Calculated properties

* Y5ScIn6 (space group Immm, No. 71): r2SCAN meta-GGA worst-axis resistivity scaling figure of merit ρ0 × λ 25.1 ×10⁻¹⁶ Ω m²
* BaRh5Sb3 (space group Cmcm, No. 63): r2SCAN meta-GGA worst-axis resistivity scaling figure of merit ρ0 × λ 53.0 ×10⁻¹⁶ Ω m²
* La8Bi3Sb3 (space group C2, No. 5): r²SCAN+rVV10 worst-axis resistivity scaling figure of merit ρ0 × λ 41.8 ×10⁻¹⁶ Ω m², transport spin polarization 7 %
* Zr6O (space group P-31m, No. 162): r2SCAN meta-GGA worst-axis resistivity scaling figure of merit ρ0 × λ 30.5 ×10⁻¹⁶ Ω m²
* CaLa2YSb4 (space group P2/m, No. 10): r²SCAN+rVV10 worst-axis resistivity scaling figure of merit ρ0 × λ 37.3 ×10⁻¹⁶ Ω m²
* Ag5Au6Sn (space group Immm, No. 71): r2SCAN meta-GGA worst-axis resistivity scaling figure of merit ρ0 × λ 12.4 ×10⁻¹⁶ Ω m²
* Mg3CoAl3Ge2 (space group P-62m, No. 189): r2SCAN meta-GGA worst-axis resistivity scaling figure of merit ρ0 × λ 45.0 ×10⁻¹⁶ Ω m²
* La2NiRh (space group P21/m, No. 11): r2SCAN meta-GGA worst-axis resistivity scaling figure of merit ρ0 × λ 22.8 ×10⁻¹⁶ Ω m²
* TiNbGe (space group P-62m, No. 189): r2SCAN meta-GGA worst-axis resistivity scaling figure of merit ρ0 × λ 37.9 ×10⁻¹⁶ Ω m²
* La6PdCu (space group I4/mmm, No. 139): r2SCAN meta-GGA worst-axis resistivity scaling figure of merit ρ0 × λ 61.3 ×10⁻¹⁶ Ω m²
* InSn4 (space group Immm): r2SCAN meta-GGA worst-axis resistivity scaling figure of merit ρ0 × λ 9.62 ×10⁻¹⁶ Ω m²
* TmPdGe (space group Imm2, No. 44): r2SCAN meta-GGA worst-axis resistivity scaling figure of merit ρ0 × λ 48.3 ×10⁻¹⁶ Ω m²
* LaMgSn2 (space group P4/mmm, No. 123): r2SCAN meta-GGA worst-axis resistivity scaling figure of merit ρ0 × λ 15.3 ×10⁻¹⁶ Ω m²
* VFeRhIr (space group I-4m2, No. 119): r2SCAN meta-GGA worst-axis resistivity scaling figure of merit ρ0 × λ 9.49 ×10⁻¹⁶ Ω m²
* LaCoP (space group P63/mmc, No. 194): r2SCAN meta-GGA worst-axis resistivity scaling figure of merit ρ0 × λ 80.6 ×10⁻¹⁶ Ω m²
* Ti2Rh5Ga (space group Pbam, No. 55): r2SCAN meta-GGA worst-axis resistivity scaling figure of merit ρ0 × λ 27.3 ×10⁻¹⁶ Ω m²
* Ca4Sn5Ge2 (space group P2/m, No. 10): r2SCAN meta-GGA worst-axis resistivity scaling figure of merit ρ0 × λ 26.9 ×10⁻¹⁶ Ω m²
* CoRuSi (space group P4/nmm, No. 129): r2SCAN meta-GGA worst-axis resistivity scaling figure of merit ρ0 × λ 27.3 ×10⁻¹⁶ Ω m²
* Ti2AlGe3 (space group Amm2, No. 38): r2SCAN meta-GGA worst-axis resistivity scaling figure of merit ρ0 × λ 35.4 ×10⁻¹⁶ Ω m²
* Zr3Mn8In (space group P3m1): r2SCAN meta-GGA worst-axis resistivity scaling figure of merit ρ0 × λ 48.6 ×10⁻¹⁶ Ω m²
* NiRh2Ir9 (space group P4/mmm, No. 123): r2SCAN meta-GGA worst-axis resistivity scaling figure of merit ρ0 × λ 7.17 ×10⁻¹⁶ Ω m², transport spin polarization -18 %
* Y2ZnIn3 (space group Fmmm, No. 69): r2SCAN meta-GGA worst-axis resistivity scaling figure of merit ρ0 × λ 19.9 ×10⁻¹⁶ Ω m²
* HfZrAl (space group P63/mmc): r2SCAN meta-GGA worst-axis resistivity scaling figure of merit ρ0 × λ 14.9 ×10⁻¹⁶ Ω m²
* Ag3Pd3IrO8 (space group C2/m, No. 12): r2SCAN meta-GGA worst-axis resistivity scaling figure of merit ρ0 × λ 161 ×10⁻¹⁶ Ω m²